First-principles data

* TiZr$_{2}$O$_{6}$ (P4$_{2}$/mnm, #136), evaluated at temperature T = 300 K: r²SCAN lattice thermal conductivity (a) 4.4 W/(m K), lattice thermal conductivity (b) 4.4 W/(m K), lattice thermal conductivity (c) 5.0 W/(m K)
* BiSr$_{3}$N (P6$_{3}$/mmc, #194), evaluated at temperature T = 600 K: r2SCAN+rVV10 lattice thermal conductivity (a) 0.85 W/(m K), lattice thermal conductivity (b) 0.85 W/(m K), lattice thermal conductivity (c) 3.0 W/(m K)